Calculated properties

Compound, Space group, Case, Theory, Ir isomer shift δ (vs. Ir metal) [mm/s]
Zr4IrCu, P4/mmm, Ir-193 Mossbauer data, r2SCAN meta-GGA, 1.58
Rh4Ir2Pd, R-3m, Ir-193 Mossbauer data, r2SCAN meta-GGA, 0.46
LaNiIr2Al4, R-3m, Ir-193 Mossbauer data, r2SCAN meta-GGA, 0.80
Ca2Rh3IrGa4, P-4m2, 193Ir Mössbauer spectrum, r2SCAN meta-GGA, -0.02